{"compound": "BeMgSb4Si2", "space_group": "#82", "method": "strained cells' stresses (r²SCAN)", "P-wave modulus M as provided to AMSET [GPa]": 95}
{"compound": "As2Cd", "space_group": "#92", "system": "temperature: 300, bands: hse06, carriers: holes, doping: 19", "method": "strained cells' stresses (r²SCAN+rVV10)", "P-wave modulus M as provided to AMSET [GPa]": 82}